First-principles data

Formula, Symmetry, Theory, Result
monoclinic Al7N8Y, Cm, r2SCAN meta-GGA, B/G ratio 2.02; compressional wave velocity 9.33 km s⁻¹; shear wave velocity 5.10 km s⁻¹; average sound velocity 5.68 km s⁻¹; TD 754 K; κ_min 2.2 W m⁻¹ K⁻¹
tetragonal AuGaMg2O4, I-42m, r2SCAN meta-GGA, volume per atom 13 Å^3/atom